Calculations on a film of Pb2O3(10-1) [P2_1/c] on Mg2Sn(110) [Fm-3m] with r2SCAN+rVV10 yield a work of separation W_sep of 2.97 J m-2, a shortest interfacial contact distance of 1.89 Å and a dipole-induced potential shift at the interface of 0.66 eV.

With r2SCAN+rVV10, we obtain for a film of In(101) [I4/mmm] on Ga(100) [Cmce] a work of separation W_sep of 1.09 J m-2, a shortest interfacial contact distance of 2.82 Å and a Φ(In) − Φ(Ga) of -0.450 eV.

Calculations on a film of NiGe(001) [Pnma] on Hf3Al3C5(0001) [P6_3/mmc] with r2SCAN+rVV10 yield a work of separation W_sep of 2.42 J m-2, a shortest interfacial contact distance of 2.36 Å and a Φ(NiGe) − Φ(Hf3Al3C5) of 1.26 eV.

With r2SCAN+rVV10, we obtain for a film of RuAs2(101) [Pnnm] on ScAuSn(100) [F-43m] a work of separation W_sep of 2.05 J m-2, a shortest interfacial contact distance of 2.53 Å and a dipole-induced potential shift at the interface of 0.83 eV.

With r2SCAN+rVV10, we obtain for R3m InGaZnO4(11-20) on P42/mnm MgSb2O6(101) a work of separation W_sep of 1.34 J m-2, a shortest interfacial contact distance of 1.79 Å and a dipole-induced potential shift at the interface of -0.626 eV.

Calculations on a film of FePt(100) [P4/mmm] on HfO2(001) [P4_2/nmc] with r2SCAN+rVV10 (remark: this method failed a lab check: work of separation) yield a work of separation W_sep of 1.55 J m-2.

Calculations on a film of AlGaN2(010) [Pmc2_1] [wurtzite (10-10)] on CaMg2N2(0001) [P-3m1] with r2SCAN+rVV10 yield a work of separation W_sep of 1.63 J m-2, a shortest interfacial contact distance of 1.98 Å and a dipole-induced potential shift at the interface of 1.88 eV.

With r2SCAN+rVV10, we obtain for a film of TmAu(111) [Pm-3m] on WC(11-20) [P-6m2] a work of separation W_sep of 3.13 J m-2, a shortest interfacial contact distance of 2.31 Å and a Φ(TmAu) − Φ(WC) of -2.05 eV.